| crystal | symmetry | method | result |
|---|---|---|---|
| Ag4Al5 | P-1 | DFT (r2SCAN) | nearest-neighbour bond length d(Ag–Al) 2.75 Å |
| TiCl2F | Immm | r²SCAN+U+rVV10 | nearest-neighbour bond length d(Ti–F) 1.95 Å; nearest-neighbour bond length d(Ti–Cl) 2.44 Å |
| C6H2Br2Cl3NO | P21/c | r²SCAN+rVV10 | nearest-neighbour bond length d(C–Br) 1.85 Å |
| C2 Ce2 Cl1 | C2/c, no. 15 | DFT (r2SCAN) | C–C nearest-neighbor distance 1.37 Å; nearest-neighbour bond length d(Ce–C) 2.32 Å; nearest-neighbour bond length d(Ce–Cl) 3.13 Å |
| Cd1 Cl5 K3 | I4/mcm, no. 140 | r²SCAN+rVV10 | nearest-neighbour bond length d(Cd–Cl) 2.45 Å; nearest-neighbour bond length d(K–Cl) 3.03 Å |
| C8H18Cl3O5Pr | P-1, no. 2 | r²SCAN+rVV10 | nearest-neighbour bond length d(H–O) 0.98 Å; nearest-neighbour bond length d(H–C) 1.09 Å; nearest-neighbour bond length d(C–O) 1.42 Å; nearest-neighbour bond length d(H–Cl) 2.08 Å; nearest-neighbour bond length d(Pr–O) 2.53 Å |
| As1 Co1 Sn1 | P2_1/c, no. 14 | DFT (r2SCAN) | nearest-neighbour bond length d(Co–As) 2.26 Å; nearest-neighbour bond length d(Co–Sn) 2.61 Å |
| Cu5 Sb1 Si1 | P4/mmm, no. 123 | DFT (r2SCAN) | nearest-neighbour bond length d(Cu–Si) 2.37 Å; Cu–Cu nearest-neighbor distance 2.52 Å; nearest-neighbour bond length d(Cu–Sb) 2.69 Å |
| C2 Ge1 S1 Ta4 | P-6m2, no. 187 | DFT (r2SCAN) | nearest-neighbour bond length d(Ta–C) 2.20 Å; nearest-neighbour bond length d(Ta–S) 2.60 Å; nearest-neighbour bond length d(Ta–Ge) 2.70 Å |
| AcH2I | P-3m1 | r²SCAN+rVV10 | nearest-neighbour bond length d(Ac–H) 2.48 Å; nearest-neighbour bond length d(H–I) 3.35 Å |
| Ag1 Au1 Ce1 | P-6m2, no. 187 | DFT (r2SCAN) | nearest-neighbour bond length d(Ag–Au) 2.75 Å; nearest-neighbour bond length d(Ce–Ag) 3.29 Å |
| Nb5 Ta4 W1 | P4/mmm, no. 123 | DFT (r2SCAN) | nearest-neighbour bond length d(Nb–W) 2.81 Å; nearest-neighbour bond length d(Ta–Nb) 2.85 Å |
| Na3Dy2AcTe6 | C2/m | r²SCAN+rVV10 | nearest-neighbour bond length d(Dy–Te) 3.09 Å; nearest-neighbour bond length d(Na–Te) 3.13 Å; nearest-neighbour bond length d(Ac–Te) 3.28 Å |
| TiPd3 | P63/mmc | DFT (r2SCAN) | nearest-neighbour bond length d(Ti–Pd) 2.74 Å |
| Ca8Rh3Au2 | Cmmm | DFT (r2SCAN) | nearest-neighbour bond length d(Ca–Rh) 2.94 Å; nearest-neighbour bond length d(Ca–Au) 3.08 Å |
| Se6 Sn3 Y1 | P2_1/m, no. 11 | r²SCAN+rVV10 | nearest-neighbour bond length d(Sn–Se) 2.65 Å; nearest-neighbour bond length d(Y–Se) 2.93 Å |